First-principles data

1. Ti2V5Mo4 (C2/m): r2SCAN meta-GGA average Bader volume per Ti atom 10.6 Å3, average Bader volume per V atom 12.3 Å3, average Bader volume per Mo atom 19.5 Å3
2. Al$_2$TlRbCl$_8$ (R$\bar{3}$): r2SCAN+rVV10 convex hull distance ΔE$_{hull}$ 10 meV/atom, cohesion energy 3.66 eV per atom, D$_{calc}$ 3.01 g/cm³, formation energy with SOC -1.879 eV per atom
3. RhLa (Cmcm): HSE06 hybrid DFT E$_{form}$ -0.85 eV per atom; vs expt.: formation enthalpy = -113 kJ/mol (298 K, high temperature calorimetry)
4. Ruddlesden-Popper Ru$_2$Ca$_3$O$_7$: r2SCAN meta-GGA E$_{form}$ -2.26 eV per atom
5. PtFe$_3$Hf$_4$ (P4/mmm): TASK electronic DOS in a window of about ±0.2 eV centered on the Fermi energy 0.356 states/eV per atom
6. amorphous C48B26N26 at 3.254 g/cm³: r2SCAN+rVV10 (remark: a learned potential made the glass; the glass is under strong stress; this method failed its lab check; its conductivities tend to be low) Allen–Feldman κ at 600 K 3.36 W m⁻¹ K⁻¹
7. Mg$_5$CaSe$_6$ (C2/m): r2SCAN meta-GGA convex hull distance ΔE$_{hull}$ 26 meV/atom, cohesion energy 3.74 eV per atom, D$_{calc}$ 4.10 g/cm³
8. GaIn$_3$As$_3$P (P4/mmm), under biaxial strain of -2.4% in the (001) plane: HSE06 hybrid DFT electronic DOS in a window of about ±0.2 eV centered on the Fermi energy 0.372 states/eV per atom